Calculated properties

compound & space group & functional & onset of interband transitions [eV] & solar absorptivity of the opaque material [%] & luminous transmittance of a 10 nm thick film [%] & hyperbolic bandwidth [eV] & average imaginary part of the interband relative permittivity (800–2500 nm) \\
\hline
Au4SnP10 & R3m & r2SCAN meta-GGA & 0.96 & 57 & 26 & 0.00 & 3.5 \\
K$_2$LiTlSb$_2$ & Ibam & r²SCAN+rVV10 & 0.87 & 64 & 46 & 0.00 & 5.2 \\